DFT results

Cu2HfSe3 (C2/m), electrons by HSE06 + SOC => 600 K Seebeck coefficient when doped to 1e+18 carriers per cubic centimeter -587 μV K⁻¹, 600 K Seebeck coefficient when doped to 1e+19 carriers per cubic centimeter -390 μV K⁻¹, 600 K Seebeck coefficient when doped to 1e+20 carriers per cubic centimeter -202 μV K⁻¹, 600 K Seebeck coefficient when doped to 1e+21 carriers per cubic centimeter -44 μV K⁻¹
α-PbMgNa2, conduction electrons by r2SCAN + SOC (remark: The undoped crystal's own electrons and holes change the coefficient by 10 μV/K or more up to 10²⁰ per cm³ at 300 K, up to 10²⁰ at 600 K and up to 10²⁰ at 900 K, and the second set's often at heavier doping and lower temperature too. Those values, of which some even have their sign reversed, hang on the overlap, and on giving electrons and holes the same relaxation time. r2SCAN can close a real gap. HSE06 gives these bands no gap) => 600 K Seebeck coefficient when doped to 1e+18 carriers per cubic centimeter -6 μV K⁻¹, 600 K Seebeck coefficient when doped to 1e+19 carriers per cubic centimeter -8 μV K⁻¹, 600 K Seebeck coefficient when doped to 1e+20 carriers per cubic centimeter -29 μV K⁻¹, 600 K Seebeck coefficient when doped to 1e+21 carriers per cubic centimeter -67 μV K⁻¹
UNa2F8 (I4/mmm, no. 139), conduction electrons by HSE06 + SOC (remark: The electrons are so heavy that they may hop rather than move in bands, which the calculation assumes) => 600 K Seebeck coefficient when doped to 1e+18 carriers per cubic centimeter -872 μV K⁻¹, 600 K Seebeck coefficient when doped to 1e+19 carriers per cubic centimeter -673 μV K⁻¹, 600 K Seebeck coefficient when doped to 1e+20 carriers per cubic centimeter -475 μV K⁻¹, 600 K Seebeck coefficient when doped to 1e+21 carriers per cubic centimeter -274 μV K⁻¹
BiGeF5 (P1, no. 1), p-type conduction by HSE06 + SOC => 600 K Seebeck coefficient when doped to 1e+18 carriers per cubic centimeter 761 μV K⁻¹, 600 K Seebeck coefficient when doped to 1e+19 carriers per cubic centimeter 563 μV K⁻¹, 600 K Seebeck coefficient when doped to 1e+20 carriers per cubic centimeter 365 μV K⁻¹, 600 K Seebeck coefficient when doped to 1e+21 carriers per cubic centimeter 173 μV K⁻¹
Rb2SiF6 (Fm-3m), electrons by HSE06 + SOC => 600 K Seebeck coefficient when doped to 1e+18 carriers per cubic centimeter -502 μV K⁻¹, 600 K Seebeck coefficient when doped to 1e+19 carriers per cubic centimeter -307 μV K⁻¹, 600 K Seebeck coefficient when doped to 1e+20 carriers per cubic centimeter -130 μV K⁻¹
ordered Mg0.2Zn0.8Te (P3m1, no. 156), conduction electrons by r2SCAN + SOC => 600 K Seebeck coefficient when doped to 1e+18 carriers per cubic centimeter -373 μV K⁻¹, 600 K Seebeck coefficient when doped to 1e+19 carriers per cubic centimeter -200 μV K⁻¹, 600 K Seebeck coefficient when doped to 1e+20 carriers per cubic centimeter -99 μV K⁻¹
RuAsTe (P21/c, no. 14), conduction electrons by r2SCAN + SOC (remark: The undoped crystal's own electrons and holes change the coefficient by 10 μV/K or more up to 10¹⁸ per cm³ at 900 K, and the second set's often at heavier doping and lower temperature too. Those values hang on the gap, and on giving electrons and holes the same relaxation time. r2SCAN usually makes a gap too narrow. HSE06 gives these bands a gap of 1.60 eV) => 600 K Seebeck coefficient when doped to 1e+18 carriers per cubic centimeter -666 μV K⁻¹, 600 K Seebeck coefficient when doped to 1e+19 carriers per cubic centimeter -468 μV K⁻¹, 600 K Seebeck coefficient when doped to 1e+20 carriers per cubic centimeter -278 μV K⁻¹, 600 K Seebeck coefficient when doped to 1e+21 carriers per cubic centimeter -114 μV K⁻¹
VPbO3Cl (Pnma, no. 62), conduction electrons by HSE06 + SOC => 600 K Seebeck coefficient when doped to 1e+18 carriers per cubic centimeter -725 μV K⁻¹, 600 K Seebeck coefficient when doped to 1e+19 carriers per cubic centimeter -526 μV K⁻¹, 600 K Seebeck coefficient when doped to 1e+20 carriers per cubic centimeter -328 μV K⁻¹, 600 K Seebeck coefficient when doped to 1e+21 carriers per cubic centimeter -129 μV K⁻¹
MgNb2O4 (Pbcm), holes by HSE06 + SOC => 600 K Seebeck coefficient when doped to 1e+18 carriers per cubic centimeter 537 μV K⁻¹, 600 K Seebeck coefficient when doped to 1e+19 carriers per cubic centimeter 341 μV K⁻¹, 600 K Seebeck coefficient when doped to 1e+20 carriers per cubic centimeter 160 μV K⁻¹, 600 K Seebeck coefficient when doped to 1e+21 carriers per cubic centimeter 51 μV K⁻¹
α-V2O5 (Pmmn), holes by HSE06 + SOC => 600 K Seebeck coefficient when doped to 1e+18 carriers per cubic centimeter 785 μV K⁻¹, 600 K Seebeck coefficient when doped to 1e+19 carriers per cubic centimeter 586 μV K⁻¹, 600 K Seebeck coefficient when doped to 1e+20 carriers per cubic centimeter 389 μV K⁻¹, 600 K Seebeck coefficient when doped to 1e+21 carriers per cubic centimeter 200 μV K⁻¹
vacancy-ordered double perovskite Cs2TeCl6, conduction electrons by HSE06 + SOC => 600 K Seebeck coefficient when doped to 1e+18 carriers per cubic centimeter -678 μV K⁻¹, 600 K Seebeck coefficient when doped to 1e+19 carriers per cubic centimeter -480 μV K⁻¹, 600 K Seebeck coefficient when doped to 1e+20 carriers per cubic centimeter -284 μV K⁻¹, 600 K Seebeck coefficient when doped to 1e+21 carriers per cubic centimeter -102 μV K⁻¹